CaLaAgTe3 (space group P2_1/m, No. 11), Ca_La, in the growth that favours it most; r2SCAN+rVV10 with HSE06 band edges; energy of formation for net charge 0 with the electron chemical potential at the VBM 0.96 eV; energy of formation for net charge -1 with the electron chemical potential at the VBM 1.00 eV
Ag2HgGeS4 (space group I-42m, No. 121), Cr_Ge, in the growth that favours it most; r2SCAN with HSE06 band edges; energy of formation for net charge +2 with the electron chemical potential at the VBM 0.73 eV; energy of formation for net charge +1 with the electron chemical potential at the VBM 0.68 eV; energy of formation for net charge 0 with the electron chemical potential at the VBM 1.08 eV; energy of formation for net charge -1 with the electron chemical potential at the VBM 2.38 eV; energy of formation for net charge -2 with the electron chemical potential at the VBM 4.42 eV
rock salt CaSe, Ca_i, in the growth that favours it most; r2SCAN+rVV10 with HSE06 band edges (remark: further charges may be stable); energy of formation for net charge +2 with the electron chemical potential at the VBM -0.80 eV; energy of formation for net charge +1 with the electron chemical potential at the VBM 1.99 eV; energy of formation for net charge 0 with the electron chemical potential at the VBM 4.91 eV
GaAlN2 (space group P3m1, No. 156), Al_i, in the growth that favours it most; r2SCAN with HSE06 band edges (remark: further charges may be stable); energy of formation for net charge +3 with the electron chemical potential at the VBM 0.37 eV
NaP (space group P2_12_12_1, No. 19), Se_P, site 4a at 0.15 0.18 0.12, in the growth that favours it most; r2SCAN with HSE06 band edges; energy of formation for net charge +1 with the electron chemical potential at the VBM 1.36 eV; energy of formation for net charge 0 with the electron chemical potential at the VBM 2.05 eV; energy of formation for net charge -1 with the electron chemical potential at the VBM 3.15 eV; energy of formation for net charge -2 with the electron chemical potential at the VBM 4.56 eV; energy of formation for net charge -3 with the electron chemical potential at the VBM 6.06 eV
kesterite Cu2ZnSnSe4 (space group I-4, No. 82), Vac_Cu, site 2a at 0 0 0, in the growth that favours it most; r2SCAN with HSE06 band edges; energy of formation for net charge 0 with the electron chemical potential at the VBM 0.71 eV; energy of formation for net charge -1 with the electron chemical potential at the VBM 0.73 eV
Al4SiC4 (space group P63mc), Al vacancy, site 2b at 1/3 2/3 0.3, in the growth that favours it most; r2SCAN with HSE06 band edges (remark: further charges may be stable); energy of formation for net charge -2 with the electron chemical potential at the VBM 4.84 eV; energy of formation for net charge -3 with the electron chemical potential at the VBM 5.96 eV
Ba2Ca(BO3)2 (space group C2/m, No. 12), H_i, in the growth that favours it most; r2SCAN with HSE06 band edges; energy of formation for net charge +1 with the electron chemical potential at the VBM -1.34 eV; energy of formation for net charge -1 with the electron chemical potential at the VBM 5.65 eV